DFT results

tetragonal Au5Ba8F [I-4] was studied in DFT (r2SCAN), where its distance to the convex hull equals 95 meV atom⁻¹, its E_coh per atom equals 3.39 eV/atom, its density of states at the Fermi level equals 0.67 per eV per atom, its unrenormalized Sommerfeld coefficient γ0 equals 22.3 mJ/(mol K²), its crystallographic density Dx equals 5.93 g/cm³ and its spin-orbit-corrected formation energy per atom equals -0.935 eV/atom.
tetragonal MgZnZr6 [P4/mmm] was studied in DFT (r2SCAN), where its distance to the convex hull equals 53 meV atom⁻¹, its E_coh per atom equals 4.70 eV/atom, its density of states at the Fermi level equals 0.81 per eV per atom, its unrenormalized Sommerfeld coefficient γ0 equals 15.28 mJ/(mol K²) and its crystallographic density Dx equals 6.16 g/cm³.
Y4CTeSe2 [P2/m] was studied in DFT (r2SCAN), where its distance to the convex hull equals 90 meV atom⁻¹, its E_coh per atom equals 5.46 eV/atom, its density of states at the Fermi level equals 0.33 per eV per atom, its unrenormalized Sommerfeld coefficient γ0 equals 6.16 mJ/(mol K²), its crystallographic density Dx equals 5.72 g/cm³ and its spin-orbit-corrected formation energy per atom equals -1.533 eV/atom.
Within DFT (r2SCAN), monoclinic Mo5Nb [C2/m] is found to have a distance to the convex hull of 2 meV atom⁻¹, an E_coh per atom of 5.82 eV/atom, a density of states at the Fermi level of 0.50 per eV per atom, an unrenormalized Sommerfeld coefficient γ0 of 7.08 mJ/(mol K²) and a crystallographic density Dx of 9.92 g/cm³.
LiMg2Pt5 [I4/mmm] was studied in DFT (r2SCAN), where its distance to the convex hull equals 0.0 meV atom⁻¹, its E_coh per atom equals 4.89 eV/atom, its density of states at the Fermi level equals 0.56 per eV per atom, its unrenormalized Sommerfeld coefficient γ0 equals 10.64 mJ/(mol K²), its crystallographic density Dx equals 14.36 g/cm³ and its spin-orbit-corrected formation energy per atom equals -0.682 eV/atom.
Within DFT (r2SCAN), orthorhombic Cu5Si3Sr2 [Ibam] is found to have a distance to the convex hull of 74 meV atom⁻¹, an E_coh per atom of 3.96 eV/atom, a density of states at the Fermi level of 0.36 per eV per atom, an unrenormalized Sommerfeld coefficient γ0 of 8.6 mJ/(mol K²) and a crystallographic density Dx of 5.55 g/cm³.
monoclinic BP2Ru2Sr2 [C2/m] was studied in DFT (r2SCAN), where its distance to the convex hull equals 52 meV atom⁻¹, its E_coh per atom equals 5.04 eV/atom, its density of states at the Fermi level equals 0.33 per eV per atom, its unrenormalized Sommerfeld coefficient γ0 equals 5.39 mJ/(mol K²) and its crystallographic density Dx equals 5.46 g/cm³.
Within DFT (r2SCAN), orthorhombic CrN4SrZr2 [Cmcm] is found to have a distance to the convex hull of 56 meV atom⁻¹, an E_coh per atom of 5.92 eV/atom, a density of states at the Fermi level of 0.31 per eV per atom, an unrenormalized Sommerfeld coefficient γ0 of 5.92 mJ/(mol K²) and a crystallographic density Dx of 5.98 g/cm³.
tetragonal Ge3MgNi4Sr2 [P-4m2] was studied in DFT (r2SCAN), where its distance to the convex hull equals 86 meV atom⁻¹, its E_coh per atom equals 3.96 eV/atom, its density of states at the Fermi level equals 0.65 per eV per atom, its unrenormalized Sommerfeld coefficient γ0 equals 15.3 mJ/(mol K²) and its crystallographic density Dx equals 6.12 g/cm³.
Within r2SCAN+rVV10, monoclinic Ba5Cl5Sn [C2/m] is found to have a distance to the convex hull of 123 meV atom⁻¹, an E_coh per atom of 4.08 eV/atom, a density of states at the Fermi level of 0.29 per eV per atom, an unrenormalized Sommerfeld coefficient γ0 of 7.6 mJ/(mol K²), a crystallographic density Dx of 3.95 g/cm³ and a spin-orbit-corrected formation energy per atom of -2.158 eV/atom.
Within DFT (r2SCAN), orthorhombic CuNi2Ti [Pmmn] is found to have a distance to the convex hull of 23 meV atom⁻¹, an E_coh per atom of 4.80 eV/atom, a density of states at the Fermi level of 0.51 per eV per atom, an unrenormalized Sommerfeld coefficient γ0 of 4.84 mJ/(mol K²) and a crystallographic density Dx of 8.05 g/cm³.
orthorhombic AsNi8Zn2 [Immm] was studied in DFT (r2SCAN), where its distance to the convex hull equals 88 meV atom⁻¹, its E_coh per atom equals 3.99 eV/atom, its density of states at the Fermi level equals 0.75 per eV per atom, its unrenormalized Sommerfeld coefficient γ0 equals 19.4 mJ/(mol K²) and its crystallographic density Dx equals 8.80 g/cm³.
Within DFT (r2SCAN), tetragonal IrMgPtZr [I-4m2] is found to have a distance to the convex hull of 30 meV atom⁻¹, an E_coh per atom of 5.97 eV/atom, a density of states at the Fermi level of 0.25 per eV per atom, an unrenormalized Sommerfeld coefficient γ0 of 2.40 mJ/(mol K²), a crystallographic density Dx of 12.54 g/cm³ and a spin-orbit-corrected formation energy per atom of -0.898 eV/atom.
Within DFT (r2SCAN), hexagonal Al3HfTi5 [P63/mcm] is found to have a distance to the convex hull of 35 meV atom⁻¹, an E_coh per atom of 4.84 eV/atom, a density of states at the Fermi level of 1.00 per eV per atom, an unrenormalized Sommerfeld coefficient γ0 of 21.24 mJ/(mol K²), a crystallographic density Dx of 5.38 g/cm³ and a spin-orbit-corrected formation energy per atom of -0.332 eV/atom.
monoclinic C4Sc2Ta3 [C2/m] was studied in DFT (r2SCAN), where its distance to the convex hull equals 0.0 meV atom⁻¹, its E_coh per atom equals 7.73 eV/atom, its density of states at the Fermi level equals 0.31 per eV per atom, its unrenormalized Sommerfeld coefficient γ0 equals 6.66 mJ/(mol K²), its crystallographic density Dx equals 9.83 g/cm³ and its spin-orbit-corrected formation energy per atom equals -0.795 eV/atom.
LaRuIrSi2 [I-4m2] was studied in DFT (r2SCAN), where its distance to the convex hull equals 0.0 meV atom⁻¹, its E_coh per atom equals 6.40 eV/atom, its density of states at the Fermi level equals 0.45 per eV per atom, its unrenormalized Sommerfeld coefficient γ0 equals 5.30 mJ/(mol K²), its crystallographic density Dx equals 9.13 g/cm³ and its spin-orbit-corrected formation energy per atom equals -1.058 eV/atom.